At the DFT (PBEsol) level, Th2Tc3Ga in R-3m shows a conventional cell volume (hexagonal axes, 18 atoms) of 337.1 Å³. According to HISS+SOC, ScPd2Cu in I4/mmm has a unit-cell volume of 122.6 Å³ and a number of formula units Z of 2. At the SevenNet-l3i5 (machine-learned potential) level, MgCuPtZn3 in Amm2 shows a cell volume (12 atoms) of 191.8 Å³ and a volume per atom of 15.98 Å³. According to PET-OMAD-S (machine-learned potential), AuPbSb in F-43m has a unit-cell volume (Z = 4) of 322.5 Å³ and a volume per atom of 26.87 Å³. According to DFT (PBEsol), LiBaBi in P-6m2 has a unit cell volume of 97.80 Å³, a number of atoms in the cell of 3 and a volume per atom of 32.60 Å³. At the r²SCAN+rVV10 level, AuScSe2 in R-3m shows a conventional cell volume (hexagonal axes, Z = 3) of 307.1 Å³ and a volume per atom of 25.59 Å³. According to RPBE, Rb3Na2Br5 in I4/mmm has a unit cell volume of 816.6 Å³ and a number of formula units Z of 2. According to DFT (r2SCAN), Mg4SnC2Sb in P-6m2 has a volume of the conventional unit cell of 144.5 Å³ and a number of formula units Z of 1. According to SevenNet-l3i5 (machine-learned potential), Mo3Co3Ni2 in Pmm2 has a cell volume of 101.8 Å³ and a number of atoms in the cell of 8. According to DFT (PBEsol), Hf3Cu2AgS8 in R-3m has a unit-cell volume (hexagonal axes, 42 atoms) of 815.5 Å³. At the DFT (PBEsol) level, In2AlAs3 in I4/mmm shows a cell volume of 253.8 Å³ and a number of atoms in the cell of 12. At the DFT (r2SCAN) level, LiInAl4S8 in F-43m shows a cell volume V of 1053 Å³ and a number of formula units Z of 4. At the DFT (r2SCAN) level, La2MgH4O2 in I4/mmm shows a volume of the conventional unit cell of 259.6 Å³, a number of formula units Z of 2 and a volume per atom of 14.42 Å³. At the DFT (PBE) level, ZrSiO4 (zirconium(IV) silicate) in P321 shows a unit cell volume (12 atoms) of 250.5 Å³. At the DFT (r2SCAN) level, Ge2WSe7 in P2 shows a unit cell volume of 1684 Å³ and a number of formula units Z of 6. At the DFT (PBE) level, YbBeSi in P63/mmc shows a unit cell volume of 105.5 Å³ and a number of formula units Z of 2. At the rev-vdW-DF2 level, Pd2Al3 in P63/mmc shows a unit cell volume (Z = 2) of 172.9 Å³ and a volume per atom of 17.29 Å³. At the HISS level, Na2HgSiSe4 in I-42m shows a volume of the unit cell of 445.7 Å³ and a number of atoms in the cell of 16. At the r²SCAN+SOC level, Y2ZnSi in Amm2 shows a unit cell volume of 183.4 Å³, a number of formula units Z of 2 and a volume per atom of 22.92 Å³. According to hybrid DFT (HSE06), Ca2Ni4AgBi3 in P-4m2 has a unit cell volume (10 atoms) of 205.4 Å³. According to PBE+D3, zircon-type LuVO4 in I41/amd has a unit cell volume of 308.9 Å³ and a number of atoms in the cell of 24. According to DFT (r2SCAN), NaIrIO6 in P312 has a unit cell volume of 118.5 Å³, a number of atoms in the cell of 9 and a volume per atom of 13.17 Å³. According to DFT (r2SCAN), A15 Ti3Ir has a unit cell volume (8 atoms) of 125.3 Å³ and a volume per atom of 15.66 Å³. According to DFT (r2SCAN), Rb3O4F in I4/mmm has a volume of the unit cell of 323.7 Å³ and a number of atoms in the cell of 16.